First-principles data

Q: What does r2SCAN+SOC give for HfCr2In (P4/mmm) (remark: not the ground state; doubtful)?
A: The density of states within about 0.2 eV of the Fermi energy is 0.527 states/eV per atom.

Q: What does hybrid DFT (HSE06) give for Ca5Mg (P-62m) (remark: doubtful: the average over energy may be far from the value at the Fermi level itself, and can even change the other way)?
A: The density of states within about 0.2 eV of the Fermi energy is 0.691 states/eV per atom.

Task: estimate the PBEsol+SOC result for MgTi2Rh (P4mm) (at 6 gigapascals).
Answer: density of states within about 0.2 eV of the Fermi energy 0.461 states/eV per atom

Q: What does rSCAN give for InBi (Fm-3m)?
A: The density of states within about 0.2 eV of the Fermi energy is 0.633 states/eV per atom and the ⟨vF⟩ is 10.77 10⁵ m/s.

Task: estimate the rVV10 result for Ag2TcBr6 (R-3).
Answer: density of states within about 0.2 eV of the Fermi energy 1.072 states/eV per atom, G_Hill 10.56 GPa, VRH-averaged elastic modulus E 27.98 GPa, elastic stiffness coefficient c11 50.27 GPa, elastic stiffness coefficient c12 28.61 GPa and elastic stiffness coefficient c13 15.19 GPa

Task: estimate the rMS-RPBEl result for the (001) surface of Zr4N5 (C2/m) (6.8 Å film).
Answer: density of states within about 0.2 eV of the Fermi energy 0.249 states/eV per atom

Task: estimate the hybrid DFT (HSE06) result for SrAg2GaSn (Imm2).
Answer: density of states within about 0.2 eV of the Fermi energy 0.413 states/eV per atom

Q: What does DFT (r2SCAN) give for the (11-20) surface of Ti2WMoC4 (R3m) (7.6 Å film)?
A: The density of states within about 0.2 eV of the Fermi energy is 0.390 states/eV per atom.